First-principles data

At the r2SCAN level, GeSiO₄ [I4₁md, no. 109] ((001) plane strained biaxially by +3%, remaining dimensions unchanged) shows a min. optical phonon freq. at Γ (imag. as negative) of 174.3 cm⁻¹, an average high-frequency dielectric constant of 3.697, a zero-frequency electronic refractive index (directional average) of 1.923 and an extraordinary minus ordinary refractive index of 0.062. At the PET-OMat-S (machine-learned potential) level, Ni₂Co₃Pd [P-6m2, no. 187] shows a min. optical phonon freq. at Γ (imag. as negative) of 68.38 cm⁻¹. At the PET-OMat-S (machine-learned potential) level, Fe4Al3GaGe4 [I4mm] shows a min. optical phonon freq. at Γ (imag. as negative) of 121.0 cm⁻¹. According to r²SCAN+rVV10, Pb2Sn2S3Te [Amm2] has a min. optical phonon freq. at Γ (imag. as negative) of -42.38 cm⁻¹. According to MACE-MPA-0+D3(BJ) (machine-learned potential), BiAsSe₃ [R3m, no. 160] (under 3 GPa pressure) has a min. optical phonon freq. at Γ (imag. as negative) of 62.01 cm⁻¹. According to HSE06, Li₂HgSnSeTe₃ [Cm, no. 8] (+2.4% [010] uniaxial strain) has a min. optical phonon freq. at Γ (imag. as negative) of 35.76 cm⁻¹. According to r2SCAN, MgZr₃N [Pmmm, no. 47] (-2.4% [100] uniaxial strain) has a min. optical phonon freq. at Γ (imag. as negative) of 126.0 cm⁻¹. According to r2SCAN, HfZr₂SiC₄ [P3m1, no. 156] (under biaxial strain of -0.75% in the (11-20) plane) has a min. optical phonon freq. at Γ (imag. as negative) of 51.21 cm⁻¹. According to LDA, MoPt3 [Pm-3m] (on the lattice of CrPt3) (remark: doubtful) has a min. optical phonon freq. at Γ (imag. as negative) of 124.6 cm⁻¹. At the PET-MAD-S 1.6 (machine-learned potential) level, CsAlBiH [P3m1] shows a min. optical phonon freq. at Γ (imag. as negative) of 59.39 cm⁻¹. At the PBEsol level, LiSrP [P-6m2, no. 187] shows a min. optical phonon freq. at Γ (imag. as negative) of 127.5 cm⁻¹, a mean κ_lat (T = 300 K) of 3.861 W/m·K, a lattice thermal conductivity perpendicular to the c axis at room temperature of 3.710 W/m·K, a lattice thermal conductivity κL along c at room temperature of 4.163 W/m·K and an average lattice thermal conductivity of the isotopically pure crystal at room temperature of 3.881 W/m·K. According to MACE-MPA-0 (machine-learned potential), Nb₄W [I4/m, no. 87] (under biaxial strain of +0.75% in the (001) plane) has a min. optical phonon freq. at Γ (imag. as negative) of 129.8 cm⁻¹. At the r2SCAN level, A15 Mo₃Ir (+2% [111] uniaxial strain) shows a min. optical phonon freq. at Γ (imag. as negative) of 80.71 cm⁻¹. At the r2SCAN level, CaCu₄As₂ [R-3m, no. 166] shows a min. optical phonon freq. at Γ (imag. as negative) of 67.94 cm⁻¹. According to r2SCAN, K5CuSbAs [R3m] has a min. optical phonon freq. at Γ (imag. as negative) of 42.73 cm⁻¹. According to MACE-MPA-0+D3(BJ) (machine-learned potential), AgBa₂ReO₆ [Fm-3m, no. 225] has a min. optical phonon freq. at Γ (imag. as negative) of -140.6 cm⁻¹. According to PBEsol, Rb₂WO₂F₄ [C2/m, no. 12] has a min. optical phonon freq. at Γ (imag. as negative) of 48.94 cm⁻¹, an average high-frequency dielectric constant of 2.637 and a zero-frequency electronic refractive index (directional average) of 1.624. According to PBEsol, ScInAl₂N₄ [C2/m, no. 12] has a min. optical phonon freq. at Γ (imag. as negative) of 163.8 cm⁻¹, an average high-frequency dielectric constant of 7.518, a mean κ_lat (T = 300 K) of 12.66 W/m·K, an average lattice thermal conductivity of the isotopically pure crystal at room temperature of 12.66 W/m·K and a zero-frequency electronic refractive index (directional average) of 2.742. At the PBEsol level, Na₂AlGaS₄ [I-42m, no. 121] shows a min. optical phonon freq. at Γ (imag. as negative) of 81.32 cm⁻¹, an average high-frequency dielectric constant of 5.196, a zero-frequency electronic refractive index (directional average) of 2.280 and an extraordinary minus ordinary refractive index of 0.231. According to HISS, Pb2SeTe [P4/nmm] (+0.8% biaxial strain in the (001) plane) has a min. optical phonon freq. at Γ (imag. as negative) of -54.16 cm⁻¹. At the Stillinger-Weber (force field) level, Cd₅SSe₃Te [R3m, no. 160] (+1.2% [11-20] uniaxial strain) shows a min. optical phonon freq. at Γ (imag. as negative) of 37.93 cm⁻¹. According to r2SCAN, MnCoTe [F-43m, no. 216] (ε = +3% along [111], all other strain components zero) has a min. optical phonon freq. at Γ (imag. as negative) of 170.5 cm⁻¹. According to r2SCAN, hexagonal diamond Si [P6₃/mmc, no. 194] (under biaxial strain of -1.5% in the (0001) plane) has a min. optical phonon freq. at Γ (imag. as negative) of 109.5 cm⁻¹, a mean κ_lat (T = 300 K) of 129.8 W/m·K, a lattice thermal conductivity perpendicular to the c axis at room temperature of 135.2 W/m·K, a lattice thermal conductivity κL along c at room temperature of 119.0 W/m·K and an average lattice thermal conductivity of the isotopically pure crystal at room temperature of 137.0 W/m·K. Experiment gives unstrained Si (Fd-3m) a thermal conductivity of 149 W/(m K) (from heat flux at 100 K/cm gradient). Experiment gives unstrained Si (diamond, Fd-3m) a thermal conductivity of 1.5 W/(cm K). According to r2SCAN, Ga5As3Sb2 [R3m] has a min. optical phonon freq. at Γ (imag. as negative) of 37.84 cm⁻¹, a mean κ_lat (T = 300 K) of 21.10 W/m·K, a lattice thermal conductivity perpendicular to the c axis at room temperature of 23.67 W/m·K and an average lattice thermal conductivity of the isotopically pure crystal at room temperature of 21.58 W/m·K.